First-principles data

Heusler CuNi2Sb(110) surface, 6.3-Å-thick slab
functional: PBEsol+DMFT
Sommerfeld coefficient γ: 7.892 mJ/(mol K²)

GaNiLa3S7 (#173)
functional: DFT (r2SCAN)
molar heat capacity at constant volume at 50 K: 78 J/(mol K)
molar heat capacity at constant volume at 100 K: 174 J/(mol K)
molar heat capacity at constant volume at 200 K: 253 J/(mol K)
molar heat capacity at constant volume at 298 K: 276 J/(mol K)
molar heat capacity at constant volume at 600 K: 293 J/(mol K)
molar heat capacity at constant volume at 1000 K: 298 J/(mol K)

ScRu4B4 (I41/acd)
functional: DFT (r2SCAN)
energy above the ground-state hull: 61 meV per atom
cohesive energy per atom: 6.50 eV/atom
DOS(EF): 0.80 per eV per atom
Sommerfeld parameter γ from the bare DOS at EF: 17.10 mJ/(mol K²)
volumetric mass density: 8.13 g/cm³

Sm2O2S (P-3m1)
functional: DFT (r2SCAN)
molar heat capacity at constant volume at 50 K: 20.5 J/(mol K)
molar heat capacity at constant volume at 100 K: 53.0 J/(mol K)
molar heat capacity at constant volume at 200 K: 91.0 J/(mol K)
molar heat capacity at constant volume at 298 K: 106.5 J/(mol K)
molar heat capacity at constant volume at 600 K: 119.5 J/(mol K)
molar heat capacity at constant volume at 1000 K: 123.0 J/(mol K)

TiYO (#129)
functional: PBEsol+DMFT
Sommerfeld coefficient γ: 9.537 mJ/(mol K²)

Ta6NbW5 (Immm)
functional: DFT (r2SCAN)
energy above the ground-state hull: 13 meV per atom
cohesive energy per atom: 7.91 eV/atom
DOS(EF): 0.85 per eV per atom
Sommerfeld parameter γ from the bare DOS at EF: 23.9 mJ/(mol K²)
volumetric mass density: 17.1 g/cm³
spin-orbit-corrected formation energy per atom: -0.074 eV/atom

Co3IrTe8 (#12)
functional: PBEsol+DMFT
Sommerfeld coefficient γ: 15.71 mJ/(mol K²)

tetragonal perovskite NbSrO3 (#140)
functional: PBEsol+DMFT
Sommerfeld coefficient γ: 4.455 mJ/(mol K²)

PbSr (#63)
functional: DFT (r2SCAN)
energy above the ground-state hull: 0.0 meV per atom
cohesive energy per atom: 3.03 eV/atom
DOS(EF): 0.34 per eV per atom
Sommerfeld parameter γ from the bare DOS at EF: 1.60 mJ/(mol K²)
volumetric mass density: 6.70 g/cm³
spin-orbit-corrected formation energy per atom: -0.751 eV/atom

PtFeTi2Sb2 (#122)
functional: DFT (r2SCAN)
vibrational entropy S_vib at T = 50 K: 13.8 J/(mol K)
vibrational entropy S_vib at T = 100 K: 52.8 J/(mol K)
vibrational entropy S_vib at T = 200 K: 127.2 J/(mol K)
vibrational entropy S_vib at T = 298 K: 180.0 J/(mol K)
vibrational entropy S_vib at T = 600 K: 280.2 J/(mol K)
vibrational entropy S_vib at T = 1000 K: 355.8 J/(mol K)

CrNi2Si3 (Pmc21)
functional: DFT (r2SCAN)
energy above the ground-state hull: 58 meV per atom
cohesive energy per atom: 4.82 eV/atom
DOS(EF): 0.24 per eV per atom
Sommerfeld parameter γ from the bare DOS at EF: 3.42 mJ/(mol K²)
volumetric mass density: 5.89 g/cm³

NbW2Mo4 (I4mm)
functional: PBEsol+DMFT
Sommerfeld coefficient γ: 6.944 mJ/(mol K²)